First-principles data

Within r²SCAN, In in dilute solid solution in Mo5C2 (space group C2/c) is found to have a dissolution energy of indium of 1.50 eV, a solution enthalpy ΔH_sol of In at the solid solubility limit of 1.57 eV and a change in supercell volume due to one In atom of 5.2 Å3.